First-principles data

[HSE06+SOC] marcasite-type CoSb2, free holes: Seebeck coefficient α for a doping density of 1e+18/cm³ at 900 K = -1 μV/K, Seebeck coefficient α for a doping density of 1e+19/cm³ at 900 K = -1 μV/K, Seebeck coefficient α for a doping density of 1e+20/cm³ at 900 K = -1 μV/K, Seebeck coefficient α for a doping density of 1e+21/cm³ at 900 K = 1 μV/K
[r²SCAN+rVV10] Fe(110)/SnO2(110) (rutile type) stack: equilibrium interface separation deq = 1.47 Å
[r²SCAN+rVV10 with HSE06 band edges] cubic ZnSe(110)/hexagonal CuScO2(11-20) stack, coincidence cell 3: valence band offset Ev(film) − Ev(substrate) = 0.265 eV, conduction band offset Ec(film) − Ec(substrate) = -1.05 eV
[r2SCAN] In2Au5Ge2 (No. 12): calculated E_gap with SO coupling = 0.00 eV
[r2SCAN] Sn2InCa (No. 123): bare conduction-electron plasma energy Ep = 7.52 eV, minimum unscreened plasma energy over polarizations = 6.85 eV, lowest-energy plasmon = 12.46 eV, −Re(ε)/Im(ε) at a wavelength of 633 nm = 1.2, solar absorptance of an opaque sample = 19 %, luminous transmittance T_lum for a 10 nm thin film = 21 %
[r²SCAN with HSE06 band edges] Al6NaRb2F21 (No. 5), Mg on the Al site (Mg_Al), Wyckoff 4c, x = 0.19, y = 0.72, z = 0.31, in the chemical potential limit that most favors the defect (remark: further charges may be stable; By its imaginary polar vibration the perfect crystal would distort at 0 K, and these numbers are for the undistorted form): E_form (EF at midgap) = -0.98 eV
[r²SCAN+rVV10] C24H24I6N12O2 (No. 2): calculated band-gap energy = 1.91 eV
[r²SCAN+rVV10] ZnCrTiSe3S (P3m1) (remark: the magnetic order is undecided): magnetic moment per atom = 0.29 μB per atom
[r2SCAN] Sc17Ti18N36 (C2/m): B0 = 248 GPa
[r²SCAN+rVV10] BeZnTe2 (No. 31): Be NQCC (absolute value) = 0.044 MHz, highest Be NQR frequency = 0.023 MHz
[r2SCAN] L10 InMg: upper limit of the phonon spectrum = 231 cm^-1, average phonon frequency ⟨ω⟩ = 126 cm^-1, ΘD from the first moment of the phonon DOS = 242 K, largest phonon DOS gap = 0 cm^-1, vibrational zero-point energy = 23.5 meV per atom, gravimetric heat capacity at constant volume (298 K) = 0.346 J/(g K)
[PET-OMat-S+D3(BJ) (machine-learned potential)] Mg2HgZnS4 (I-42m), (100) surface, 8.5 Å film: γ_surf = 1.07 J/m2
[r²SCAN+rVV10] C2/c BiVO4(010) on Pmc21 AlInN2(010) [wurtzite (10-10)]: interfacial work of separation = 1.76 J/m2, shortest interatomic distance across the interface = 2.10 Å, interfacial dipole energy = 1.61 eV
[r²SCAN+D3(BJ)] Se5S3 (No. 1), pressure: 2 GPa: minimum optical phonon frequency ω_min at the Γ point (imaginary modes negative) = 32.16 cm^-1
[r²SCAN+U] NiHo2B4O10 (No. 14): depth of the opposite-spin VBM below the overall VBM = 0.40 eV, energy of the other spin channel's band edge above the conduction band minimum = 1.49 eV
[r2SCAN] Zn2VO3(PO4) (Cm): B/G = 3.57, longitudinal elastic wave velocity (vl) = 6.20 km/s, shear-wave speed cs = 2.80 km/s, average sound velocity = 3.16 km/s, ΘD = 419 K, amorphous limit of the lattice thermal conductivity = 1.3 W/mK
[r2SCAN] In2PdMg3 (No. 65): (ρλ)_max (worst transport axis) = 14.9 ×10⁻¹⁶ Ω m²
[HSE06] Mg12Zn2In3Ga (P-6), +3% biaxial strain in the (10-10) plane: cell volume per atom = 22.2 Å³/atom
[PBEsol+DMFT] Sc2CoO (No. 166), under uniaxial strain of -3% in the [0001] direction: max. long-lived d moment (PM state) = 0.238 Bohr magnetons, maximum instantaneous local moment of a d shell = 1.421 Bohr magnetons, quasiparticle mass renormalisation = 1.268
[optPBE-vdW] Au5Pt (No. 12): DOS near EF (about ±0.2 eV) = 0.335 states/eV per atom
[AMSET without the carriers' screening of phonons (r²SCAN's bands fitted to HSE06's, with spin-orbit coupling)] W3Ca2O8 (No. 8): μe (AMSET, 900 K) = 1 cm²/Vs, n-type PF_max at 900 K calculated with AMSET = 2.3 μW/(cm K²), thermoelectric power from AMSET for 10¹⁹ electrons/cm³ at 900 K = -590 μV/K, ZT at optimal n-type doping (T = 900 K, assumed κL) = 0.20, AMSET-calculated n-type mobility at 900 K along the axis with the second-highest mobility = 0.0 cm²/Vs, Fröhlich scattering rate for electrons in the pristine material at 900 K = 684.1 per ps
[HSE06] Ag3Al (Pmmn): calculated band-gap energy = 0.00 eV
[r²SCAN+rVV10] C8H2CdCl2O4 (No. 14): hole density-of-states effective mass = 4.7 m_e, effective DOS Nv (T = 300 K) = 2.6e+20 cm⁻³, valence-band separation Ev1 − Ev2 = 0.00 eV
[r2SCAN] Nd5As4O12Cl3 (No. 13): formation enthalpy = -2.68 eV per atom
[r²SCAN+rVV10] AlIn2As3 (No. 119): average electron effective mass = 0.07 m_e
[r2SCAN] Cu2GeO3 (No. 9): shear elastic modulus = 23.6 GPa, Young's modulus = 64.6 GPa, Poisson's coefficient ν = 0.37, crystallographic density Dx = 5.52 g/cc, modulus of hydrostatic compression = 72.8 GPa, universal anisotropy index A^U = 2.1
[r2SCAN] Fe2OsRh (Fm-3m): crystallographic density Dx = 12.79 g/cc, formation energy ΔEcp relative to the most competing phases = 126 meV per atom, cohesion energy = 5.72 eV per atom, DOS(EF) = 0.46 per eV per atom
[PBEsol] Li2HgI4 (P-42m): second-order elastic constant C13 = 11.41 GPa, second-order elastic constant C33 = 17.96 GPa, second-order elastic constant C44 = 8.27 GPa, Poisson's ratio (Hill) = 0.317, longitudinal sound velocity vl (polycrystalline) = 1.994 km/s, S-wave velocity of the polycrystalline material = 1.033 km/s
[r2SCAN] InCuTi4C2 (No. 187): volume magnetization μ0M = 0.078 T, spin polarization at the Fermi level = -8 %
[r2SCAN] alpha-alane (AlH3): crystallographic density Dx = 1.49 g/cc, cohesion energy = 2.72 eV per atom; vs experimental value: density 1.477 g/cm³ (α), cohesive energy 2.67 eV per atom
[r²SCAN+SOC] SnPbTe2 (No. 166), electrons as charge carriers (remark: The undoped crystal's own electrons and holes change the coefficient by 10 μV/K or more up to 10¹⁸ per cm³ at 300 K, up to 10¹⁹ at 600 K and up to 10²⁰ at 900 K, and the second set's often at heavier doping and lower temperature too. Those values, of which some even have their sign reversed, hang on the gap, and on giving electrons and holes the same relaxation time. r2SCAN usually makes a gap too narrow. HSE06 gives these bands a gap of 0.06 eV): Seebeck coefficient α for a doping density of 1e+18/cm³ at 300 K = -141 μV/K, Seebeck coefficient α for a doping density of 1e+19/cm³ at 300 K = -105 μV/K, Seebeck coefficient α for a doping density of 1e+20/cm³ at 300 K = -63 μV/K
[r²SCAN+rVV10 with HSE06 band edges] Cd4MgS5 (No. 82), N on the S site (N_S), 8g (0.1, 0.81, 0.76) (remark: further charges may be stable): (0/-) thermodynamic transition level above the valence band edge = 0.81 eV, (0/-) thermodynamic transition level below the conduction band edge = 1.77 eV